Simulation summary

According to r2SCAN+U and HSE06, zinc manganese iron oxide (ZnMnFe4O8) in F-43m, #216 has a strongest infrared line of 312 cm-1, a strongest infrared line's intensity of 7154 km/mol, a total infrared intensity of 10988 km/mol and a highest polar longitudinal frequency of 629 cm-1.
At the r2SCAN+rVV10 and r2SCAN level, As2 C1 O5 in P1, #1 shows a strongest infrared line of 1647 cm-1, a strongest infrared line's intensity of 1606 km/mol, a total infrared intensity of 6940 km/mol and a highest polar longitudinal frequency of 1716 cm-1.
According to DFT-r2SCAN, HgIn2S4 thiospinel has a strongest infrared line of 209 cm-1, a strongest infrared line's intensity of 2529 km/mol, a total infrared intensity of 3252 km/mol and a highest polar longitudinal frequency of 316 cm-1.
According to DFT-r2SCAN, strontium thulium tantalum oxide (Sr2TmTaO6) in P21/c, #14 has a strongest infrared line of 257 cm-1, a strongest infrared line's intensity of 1298 km/mol, a total infrared intensity of 10730 km/mol and a highest polar longitudinal frequency of 707 cm-1.
At the r2SCAN and HSE06 level, magnesium manganese sulfide (MgMnS2) in R3m, #160 shows a strongest infrared line of 346 cm-1, a strongest infrared line's intensity of 472 km/mol, a total infrared intensity of 1303 km/mol and a highest polar longitudinal frequency of 405 cm-1.
At the r2SCAN+rVV10 and r2SCAN level, NaH2AsO4·H2O in P21/m, #11 shows a strongest infrared line of 2724 cm-1, a strongest infrared line's intensity of 5692 km/mol, a total infrared intensity of 11885 km/mol and a highest polar longitudinal frequency of 3558 cm-1.
According to r2SCAN+rVV10 and r2SCAN, barium cadmium phosphide (BaCd2P2) in P-3m1, #164 has a strongest infrared line of 222 cm-1, a strongest infrared line's intensity of 1635 km/mol, a total infrared intensity of 2563 km/mol and a highest polar longitudinal frequency of 284 cm-1.
According to r2SCAN+U and HSE06, Ca1 Ni2 O12 Sr3 W2 in P1, #1 has a strongest infrared line of 621 cm-1, a strongest infrared line's intensity of 2472 km/mol, a total infrared intensity of 20206 km/mol and a highest polar longitudinal frequency of 843 cm-1.
According to r2SCAN+rVV10 and r2SCAN, F5 N2 Sb1 in Immm, #71 has a strongest infrared line of 499 cm-1, a strongest infrared line's intensity of 352 km/mol, a total infrared intensity of 1184 km/mol and a highest polar longitudinal frequency of 739 cm-1.
At the DFT-r2SCAN level, Na3Al(HPO4)(PO4)(OH) in C2/m shows a strongest infrared line of 3002 cm-1, a strongest infrared line's intensity of 3046 km/mol, a total infrared intensity of 11733 km/mol and a highest polar longitudinal frequency of 3777 cm-1.
At the DFT-r2SCAN level, barium zinc fluoride (Ba4Zn3F14) in P-62m, #189 shows a strongest infrared line of 179 cm-1, a strongest infrared line's intensity of 849 km/mol, a total infrared intensity of 4612 km/mol and a highest polar longitudinal frequency of 471 cm-1.
At the DFT-r2SCAN level, strontium gallium vanadium oxide (Sr2GaVO6) in Fm-3m, #225 shows a strongest infrared line of 194 cm-1, a strongest infrared line's intensity of 7744 km/mol, a total infrared intensity of 15430 km/mol and a highest polar longitudinal frequency of 745 cm-1.
According to DFT-r2SCAN, B2 Cd2 O5 in P-1, #2 has a strongest infrared line of 1341 cm-1, a strongest infrared line's intensity of 2577 km/mol, a total infrared intensity of 7346 km/mol and a highest polar longitudinal frequency of 1492 cm-1.
According to DFT-r2SCAN, NaGeSbO5 in C2/c has a strongest infrared line of 765 cm-1, a strongest infrared line's intensity of 888 km/mol, a total infrared intensity of 5046 km/mol and a highest polar longitudinal frequency of 890 cm-1.
According to r2SCAN+U and HSE06, KNaMnSi4O10 in P-1 has a strongest infrared line of 984 cm-1, a strongest infrared line's intensity of 1731 km/mol, a total infrared intensity of 10714 km/mol and a highest polar longitudinal frequency of 1181 cm-1.
At the r2SCAN and PBEsol+U level, Cu2 Fe1 Ge1 S4 in I-42m, #121 shows a strongest infrared line of 356 cm-1, a strongest infrared line's intensity of 505 km/mol, a total infrared intensity of 1274 km/mol and a highest polar longitudinal frequency of 370 cm-1.
At the DFT-r2SCAN level, columbite CaNb2O6 shows a strongest infrared line of 529 cm-1, a strongest infrared line's intensity of 1918 km/mol, a total infrared intensity of 10821 km/mol and a highest polar longitudinal frequency of 906 cm-1.
According to r2SCAN+rVV10 and r2SCAN, Ba2AuN in R-3m has a strongest infrared line of 168 cm-1, a strongest infrared line's intensity of 2972 km/mol, a total infrared intensity of 3945 km/mol and a highest polar longitudinal frequency of 395 cm-1.
At the r2SCAN+rVV10 and HSE06 level, C10H8Cl2MnN2 in Pban, #50 shows a strongest infrared line of 1638 cm-1, a strongest infrared line's intensity of 283 km/mol, a total infrared intensity of 1986 km/mol and a highest polar longitudinal frequency of 3173 cm-1.
At the DFT-r2SCAN level, rubidium thorium molybdenum oxide (Rb2ThMo3O12) in C2/c, #15 shows a strongest infrared line of 787 cm-1, a strongest infrared line's intensity of 2228 km/mol, a total infrared intensity of 12223 km/mol and a highest polar longitudinal frequency of 975 cm-1.
At the r2SCAN+rVV10 and HSE06 level, potassium cobalt selenide (K6CoSe4) in P63mc, #186 shows a strongest infrared line of 146 cm-1, a strongest infrared line's intensity of 168 km/mol, a total infrared intensity of 1142 km/mol and a highest polar longitudinal frequency of 217 cm-1.
According to DFT-r2SCAN, scandium sulfide (Sc2S3) in C2/m, #12 has a strongest infrared line of 242 cm-1, a strongest infrared line's intensity of 915 km/mol, a total infrared intensity of 4180 km/mol and a highest polar longitudinal frequency of 397 cm-1.
According to DFT-r2SCAN, GaAlS3 in Cc has a strongest infrared line of 385 cm-1, a strongest infrared line's intensity of 338 km/mol, a total infrared intensity of 2028 km/mol and a highest polar longitudinal frequency of 535 cm-1.
At the DFT-r2SCAN level, magnesium hafnium tungsten oxide (MgHfWO6) in P42nm, #102 shows a strongest infrared line of 316 cm-1, a strongest infrared line's intensity of 3052 km/mol, a total infrared intensity of 12920 km/mol and a highest polar longitudinal frequency of 877 cm-1.
At the DFT-r2SCAN level, Sr2Al(CO3)F5 in P21/c shows a strongest infrared line of 1426 cm-1, a strongest infrared line's intensity of 1381 km/mol, a total infrared intensity of 5416 km/mol and a highest polar longitudinal frequency of 1543 cm-1.
According to r2SCAN+U and HSE06, Fe1 O3 S1 in R-3, #148 has a strongest infrared line of 839 cm-1, a strongest infrared line's intensity of 1462 km/mol, a total infrared intensity of 3312 km/mol and a highest polar longitudinal frequency of 994 cm-1.
According to DFT-r2SCAN, B1 C1 Ca3 Cl2 N1 in Pnma, #62 has a strongest infrared line of 1555 cm-1, a strongest infrared line's intensity of 2508 km/mol, a total infrared intensity of 5949 km/mol and a highest polar longitudinal frequency of 1626 cm-1.
According to r2SCAN+rVV10 and r2SCAN, Cu2C4N2H3SCl in P-1, #2 has a strongest infrared line of 1387 cm-1, a strongest infrared line's intensity of 676 km/mol, a total infrared intensity of 1754 km/mol and a highest polar longitudinal frequency of 3187 cm-1.
According to r2SCAN+rVV10 and r2SCAN, Ba5Hf4S13 in I4/mmm has a strongest infrared line of 83 cm-1, a strongest infrared line's intensity of 5977 km/mol, a total infrared intensity of 20129 km/mol and a highest polar longitudinal frequency of 423 cm-1.
At the r2SCAN and HSE06 level, CaIrTeO6 in P-31c shows a strongest infrared line of 486 cm-1, a strongest infrared line's intensity of 3379 km/mol, a total infrared intensity of 5666 km/mol and a highest polar longitudinal frequency of 696 cm-1.
At the DFT-r2SCAN level, N1 O1 P1 in I212121, #24 shows a strongest infrared line of 1258 cm-1, a strongest infrared line's intensity of 1258 km/mol, a total infrared intensity of 3963 km/mol and a highest polar longitudinal frequency of 1466 cm-1.
According to r2SCAN+U+rVV10 and HSE06, F3 Mo1 O1 in Cm, #8 has a strongest infrared line of 499 cm-1, a strongest infrared line's intensity of 564 km/mol, a total infrared intensity of 3288 km/mol and a highest polar longitudinal frequency of 960 cm-1.